Simulation summary

In2Ba3O6 [No. 139] was studied in AM05 (remark: doubtful: it includes the strain energy of another functional's geometry), where its formation energy equals -2.1 eV per atom.